* amorphous Ge39As29Te32: r2SCAN with HSE06's shift (remark: a learned potential made the glass) n(1550 nm) 4.717
* Se-Sb-Si glass (15 at.% Sb and 15 at.% Si, balance Se): r2SCAN with HSE06's shift (remark: a learned potential made the glass) n(1550 nm) 2.595
* Te-Sb-As glass (29 at.% Sb and 18 at.% As, balance Te): r2SCAN with HSE06's shift (remark: a learned potential made the glass) n(1550 nm) 5.105
* Te-Sb-Ga glass (32 at.% Sb and 28 at.% Ga, balance Te): r2SCAN with HSE06's shift (remark: a learned potential made the glass) n(1550 nm) 4.404
* Te-Ge glass (32 at.% Ge, balance Te): r2SCAN with HSE06's shift (remark: a learned potential made the glass) n(1550 nm) 4.723
* Se-In-Ge glass (19 at.% In and 13 at.% Ge, balance Se): r2SCAN with HSE06's shift (remark: a learned potential made the glass) n(1550 nm) 2.669
* Se-Te-Ga glass (14 at.% Te and 12 at.% Ga, balance Se): r2SCAN with HSE06's shift (remark: a learned potential made the glass) n(1550 nm) 3.132
* Ge-Te-Sb-Se glass (30 at.% Te, 23 at.% Sb and 16 at.% Se, balance Ge): r2SCAN with HSE06's shift (remark: a learned potential made the glass) n(1550 nm) 4.782